DFT results

At the r²SCAN level, the (0001) Li24CuZn7P4 surface in P3m1, #156 shows an adsorption energy of whole N2 in r2SCAN of -0.84 eV.